Computed values

cubic Sc2O3 (space group Ia-3), Mn on Sc's site, site 24d at 0.29 0 0.25
functional: r2SCAN with HSE06 band edges
zero-phonon transition energy for hole capture by the q = -1 defect: 3.29 eV
reorganisation energy λ for hole capture by a centre of charge -1: 1.21 eV
average phonon energy for hole capture in charge state -1: 60 meV
lower bound on the electron–phonon coupling strength (Huang–Rhys S) for hole capture at defect charge -1: 20.0
classical nonradiative hole-trapping barrier (defect charge -1 before capture): 0.90 eV
emission peak energy for radiative hole capture in charge state -1: 2.08 eV

InGa2Al2Sb5 (space group Cm)
functional: GW (G₀W₀@HSE06)
computed bandgap energy: 1.34 eV

Al3S3I (space group Pnma)
functional: r2SCAN+rVV10
electric field gradient V_zz at I: 52.4 ×10²¹ V/m²
quadrupole asymmetry parameter for iodine: 0.30
absolute value of eQV_zz/h at the iodine nucleus: 872 MHz
highest NQR transition frequency for I: 257 MHz

InTlF₄ (space group C2/c)
functional: r2SCAN shifted to the HSE06 gap
photon energy at which the direct absorption coefficient reaches 1 μm⁻¹: 5.22 eV
computed absorption onset relative to the band gap: 1.22 eV
photon energy at which the direct absorption coefficient reaches 10 μm⁻¹: 5.58 eV
coefficient of direct absorption for 589 nm light: 0.00 per μm
ideal solar cell efficiency for a 0.5 μm thick absorber with direct absorption only: 0.0 %

RbAmO₅C (space group P6₃/mmc)
functional: r2SCAN meta-GGA
net spin moment: 0.00 μB/atom

RuMnTaHf (space group P4mm)
functional: r2SCAN meta-GGA
absorption cross section per unit volume of a small sphere in water from 400 to 700 nm: 7.2 μm²/μm³
absorption cross section per unit volume of a small sphere in water from 700 to 1350 nm: 3.5 μm²/μm³

MgPd (space group P4/mmm)
functional: r2SCAN meta-GGA
computed bandgap energy: 0.00 eV

MgH₂P₂O₆·4H₂O (space group P1̄)
functional: r2SCAN+rVV10
effective hole mass along a direction 8 degrees from the crystallographic b axis: 1.6 m_0
hole effective mass m_h* at 16° from the (100) normal: 4.5 m_0

SbAsP2 (space group Cm)
functional: r2SCAN+rVV10
K_0: 30 GPa

BiSe₂ (space group C2/m), Sb dopant on a Se site, 4i, frac. coords. 0.39 0 0.93, growth conditions minimizing the defect's E_form
functional: r2SCAN+rVV10 with HSE06 band edges
remark: further charges may be stable
formation energy at the VBM for charge state +3: 0.14 eV
formation energy at the VBM for charge state +2: 1.11 eV
formation energy at the VBM for charge state +1: 1.41 eV
formation energy at the VBM for charge state -1: 2.15 eV

SnSb₂Te₄ (space group R3̄m), conduction electrons
functional: r2SCAN + SOC
remark: The undoped crystal's own electrons and holes change the coefficient by 10 μV/K or more up to 10¹⁸ per cm³ at 300 K, up to 10¹⁹ at 600 K and up to 10²⁰ at 900 K, and the second set's often at heavier doping and lower temperature too. Those values, of which some even have their sign reversed, hang on the gap, and on giving electrons and holes the same relaxation time. r2SCAN usually makes a gap too narrow. HSE06 gives these bands a gap of 0.12 eV
maximum S²σ/τ at 300 K for abs(S) ≥ 100 μV/K: 3.8 ×10¹⁰ W/(m K² s)

monoclinic NbAlO₄, (110) surface, thickness t = 3.6 Å
functional: DFT-LDA
CBM depth below vacuum: 3.88 eV

GaInAs₂ (space group Pmm2), neutral As on the Ga site (site 1 of 2), supercell of 24 atoms
functional: r2SCAN meta-GGA
computed ε(lowest unoccupied) − ε(highest occupied): 0.000 eV

AgRbSeTe₂ (space group C2/c)
functional: MACE-MPA-0 (machine-learned potential)
lowest optical phonon frequency at Γ (imaginary shown as negative): 18.41 1/cm

BaFePoO6 (space group C2)
functional: r2SCAN+U
effective electron mass at 17° to the a* axis: 1.3 m_0
electron effective mass along the b axis: 3.0 m_0
electron effective mass at 17° from the c axis: 5.3 m_0

TiNiO₃ (space group P1)
functional: r2SCAN+U
45 component of the elastic stiffness tensor in Voigt notation: -3.1 GPa
46 component of the elastic stiffness tensor in Voigt notation: -2.4 GPa
56 component of the elastic stiffness tensor in Voigt notation: 4.5 GPa

Pt₃Rh₄Mo (space group I4/mmm)
functional: r2SCAN meta-GGA
R at λ = 450 nm: 71 %
R at λ = 550 nm: 74 %
R at λ = 633 nm: 77 %
R at λ = 650 nm: 77 %

NbInO₄ (space group P2/c), N dopant on an O site, 4g position, fractional coordinates 0.29, 0.4, 0.06, growth environment where the defect forms most readily
functional: r2SCAN with HSE06 band edges
formation energy at the VBM for charge state +3: -2.11 eV
formation energy at the VBM for charge state +2: -0.95 eV
formation energy at the VBM for charge state 0: 2.71 eV
formation energy at the VBM for charge state -1: 4.84 eV

AlCo₈Zr₃ (space group R3m)
functional: r2SCAN + SOC
magnetic hardness parameter √(K/(μ₀M_s²)): 0.68
upper bound on (BH)_max: 84 kJ/m³
μ₀M_spin: 0.65 T

Ag₂SrS₂ (space group I4₁/amd)
functional: PET-OMat-S (machine-learned potential)
lowest optical phonon frequency at Γ (imaginary shown as negative): 23.92 1/cm

In₄NAs₃ (space group R3m), (0001) biaxial strain, ε = -1.6%
functional: optB88-vdW
density of states N(E) averaged over approximately E_F ± 0.2 eV: 0.120 states/eV per atom
ΔE vs. the undeformed cell: 4.533 meV/atom
mean in-plane stress (negative in compression): -1.754 GPa

NaCa5O6 (space group C2/m)
functional: r2SCAN meta-GGA
net spin moment: 0.08 μB/atom

MgTe (space group P3m1)
functional: DFT (PBEsol)
lowest optical phonon frequency at Γ (imaginary shown as negative): 21.85 1/cm
mean electronic dielectric constant ε_∞: 5.601
long-wavelength index of refraction (isotropic average): 2.367
birefringence Δn (n_e − n_o): 0.018

Nb₂ZrB₆ (space group P6/mmm)
functional: r2SCAN meta-GGA
worst-axis resistivity scaling figure of merit ρ_0 × λ: 8.73 ×10⁻¹⁶ Ω m²

WSe₂(0001) [P6₃/mmc]/SrCO₃(001) [Pnma] junction
functional: r2SCAN+rVV10 with HSE06 band edges
VBO (film − the substrate): 0.79 eV
CBO (film − the substrate): -4.20 eV

Mg₄Te₃Se (space group Pmn2₁)
functional: HSE06 hybrid DFT
computed bandgap energy: 3.33 eV

zinc blende AlAs, As self-interstitial
functional: r2SCAN with HSE06 band edges
remark: further charges may be stable
number of unpaired electrons in the +3 charge state: 0.00
number of unpaired electrons in the +1 charge state: 0.00
number of unpaired electrons in the 0 charge state: 1
number of unpaired electrons in the -1 charge state: 0.00

Ag₈Ca₃ (space group C2/m)
functional: r2SCAN meta-GGA
Ca 3d contribution to N(E_F) in states per eV per Ca atom: 0.41
Ag 4d contribution to N(E_F) in states per eV per Ag atom: 0.029

SnAg₂Ca₅ (space group I4/mcm)
functional: r2SCAN meta-GGA
Ca 3d contribution to N(E_F) in states per eV per Ca atom: 0.35
Ag 4d contribution to N(E_F) in states per eV per Ag atom: 0.019
Sn 5s contribution to N(E_F) in states per eV per Sn atom: 0.020
Sn 5p contribution to N(E_F) in states per eV per Sn atom: 0.51

In₄Fe₃Mn (space group P4/mmm)
functional: DFT-LDA
remark: doubtful: it relaxed to a cell whose proportions differ from the given one's by over 8%
net spin moment: 0.74 μB/atom

Y2ScP3 (space group P-3m1)
functional: r2SCAN meta-GGA
nearest-neighbour bond length d(Sc–P): 2.71 Å
nearest-neighbour bond length d(Y–P): 2.82 Å

Fe₂ScBC (space group Cmcm)
functional: r2SCAN meta-GGA
Sc 3d contribution to N(E_F) in states per eV per Sc atom: 0.27
Fe 3d contribution to N(E_F) in states per eV per Fe atom: 0.52
B 2p contribution to N(E_F) in states per eV per B atom: 0.15
C 2p contribution to N(E_F) in states per eV per C atom: 0.13